Simulation summary

CrAlMnO₄ spinel (space group Imma, orthorhombic), (001) slab, top layer half a plane of Mn, then 2 O and 2 Al, from the bulk band edges / HSE06 / surface electron affinity 2.11 eV